Simulation summary

According to PySCF (B3LYP, small basis), BCl3, 200 °C has a reaction energy (oxide surface) of -0.56 eV, a base-10 logarithm of the selectivity for oxide of -2.90, a log₁₀ of the exposure needed for conformal coating of the hole (Pa·s) of 3.21 and a log10 of the fractional coverage θ on the less reactive surface of -2.41.